Calculated properties

With r2SCAN+D3(BJ), we obtain for C10H7P3 (P-1, triclinic) (remark: doubtful) a mh* (harmonic average over directions) of 2.269 m0.

Calculations on zirconium tin platinum sulfide (ZrSnPtS6) (P3m1, trigonal) with r2SCAN+D3(BJ) yield a mh* (harmonic average over directions) of 1.386 m0.

With DFT (r2SCAN), we obtain for potassium palladium mercury chloride (K2PdHg2Cl8) (C2/m, monoclinic) (-1.5% equibiaxial strain in (100)) a mh* (harmonic average over directions) of 3.892 m0, a strain energy per atom of 1.583 meV atom⁻¹ and an average in-plane stress (tensile positive) of -0.477 GPa.

With DFT (r2SCAN), we obtain for CsBeBr2Cl (Cmc21) (remark: doubtful) a mh* (harmonic average over directions) of 1.830 m0.

With PBEsol+D3(BJ), we obtain for Li6PN (P-3m1, trigonal) ((2+2) SL) a mh* (harmonic average over directions) of 0.604 m0.

Calculations on ZrMg2GeO6 (R3, rhombohedral) with DFT-PBEsol yield a mh* (harmonic average over directions) of 2.539 m0, a GH of 98.29 GPa, a Hill-averaged Young's modulus of 250.4 GPa, a C11 of 325.3 GPa and a C12 of 130.0 GPa.

Calculations on PbCaTeO6 (P312, trigonal) (constrained to the SrPbTeO6 lattice) with DFT-PBEsol (remark: doubtful) yield a mh* (harmonic average over directions) of 4.609 m0.

With rev-vdW-DF2, we obtain for Ga2In4Se5S (P3m1, trigonal) (pressurized to 6 GPa) a mh* (harmonic average over directions) of 0.255 m0.

With hybrid DFT (HSE06), we obtain for Ga2B2As3Sb (Cm, monoclinic) a mh* (harmonic average over directions) of 0.172 m0.

With MS1, we obtain for ZrO2 (Pca21) (+1.5% biaxial strain in the (010) plane) a mh* (harmonic average over directions) of 2.096 m0.

Calculations on C6H4N2O (P21/c, monoclinic) (pressurized to 2 GPa) with mTASK (remark: doubtful) yield a mh* (harmonic average over directions) of 3.848 m0.

Calculations on potassium sodium gold carbide (KNa2Au3C6) (C2/m, monoclinic) with EV93 yield a mh* (harmonic average over directions) of 0.815 m0.

Calculations on sodium lithium rhodium hydride (Na2LiRhH6) (P-3m1, trigonal) with DFT (r2SCAN) (remark: doubtful) yield a mh* (harmonic average over directions) of 1.684 m0.

With DFT-PBEsol, we obtain for Ga2Al2SrBaO8 (P-3, trigonal) (remark: doubtful) a mh* (harmonic average over directions) of 2.145 m0.

Calculations on MgZn5SSe5 (Pm) with DFT (r2SCAN) yield a mh* (harmonic average over directions) of 0.341 m0.

With rVV10, we obtain for SiBr4 (C2/c, monoclinic) (pressurized to 8 GPa) a mh* (harmonic average over directions) of 1.150 m0.

With hybrid DFT (HSE06), we obtain for Na6OSe2 (P-3m1, trigonal) (remark: doubtful) a mh* (harmonic average over directions) of 1.313 m0.

With hybrid DFT (HSE06), we obtain for C10H14O4Pt (P-1, triclinic) (remark: doubtful) a mh* (harmonic average over directions) of 1.954 m0.

With r2SCAN+D3(BJ), we obtain for GeP (Cmc21, orthorhombic) a mh* (harmonic average over directions) of 0.504 m0.

Calculations on C26H34N4 (P-1, triclinic) with r2SCAN+D3(BJ) (remark: doubtful: the cell isn't fully relaxed) yield a mh* (harmonic average over directions) of 1.784 m0.

Calculations on lead zinc sulfide (PbZn2S3) (P3m1, trigonal) with DFT (r2SCAN) yield a mh* (harmonic average over directions) of 0.597 m0.

With DFT (r2SCAN), we obtain for HfK2F4Cl2 (C2/m, monoclinic) (remark: doubtful) a mh* (harmonic average over directions) of 7.402 m0.

With DFT (r2SCAN), we obtain for Mg2GaAl3O8 (R3m) (-2.4% biaxial strain in the (10-10) plane) (remark: doubtful) a mh* (harmonic average over directions) of 3.022 m0.

Calculations on ZrHf4SSe9 (Cm, monoclinic) with rev-vdW-DF2 yield a mh* (harmonic average over directions) of 0.544 m0.

Calculations on lanthanum molybdenum tungsten nitride (La2MoWN6) (R3, rhombohedral) (constrained to the Lu2MoWN6 lattice) with DFT (r2SCAN) yield a mh* (harmonic average over directions) of 1.339 m0 and a median optical excitation energy of 3.931 eV.

Experiment gives unstrained ZnS (phase not stated) a hole mass of 0.59 m_e. Calculations on ZnS (P63mc) (+1.5% uniaxial strain along [1-100]) with DFT-PBEsol yield a mh* (harmonic average over directions) of 0.512 m0, a strain energy per atom of 1.199 meV atom⁻¹ and a uniaxial stress (+ tensile, − compressive) of 1.514 GPa.

With SG4, we obtain for AgGaGeSe4 (I-4) a mh* (harmonic average over directions) of 1.117 m0.

With r2SCAN+D4, we obtain for CO2-III (pressurized to 0.5 GPa) a mh* (harmonic average over directions) of 2.580 m0.

In the lab, unstrained CdS (phase not stated) shows a hole mass of 0.8 m_e (weighted average). Calculations on CdS (R3m) (+3% uniaxial strain along [1-100], other dimensions held) with DFT (LDA) yield a mh* (harmonic average over directions) of 0.318 m0, a strain energy per atom of 6.548 meV atom⁻¹ and a uniaxial stress (+ tensile, − compressive) of 2.914 GPa.

With DFT-PBEsol, we obtain for barium tantalum oxide (BaTa2O6) (C2/m, monoclinic) a mh* (harmonic average over directions) of 1.256 m0, a GH of 44.34 GPa, a Hill-averaged Young's modulus of 114.8 GPa, a ν_VRH of 0.294, a longitudinal sound velocity vl (polycrystalline) of 4.631 km s⁻¹ and a transverse elastic wave velocity in the polycrystal of 2.502 km s⁻¹.

With DFT (LDA), we obtain for barium copper titanium sulfide (BaCu2TiS4) (I222, orthorhombic) a mh* (harmonic average over directions) of 0.513 m0.

Calculations on In2Y2Se3S3 (P1, triclinic) with BEEF-vdW (remark: doubtful) yield a mh* (harmonic average over directions) of 1.160 m0.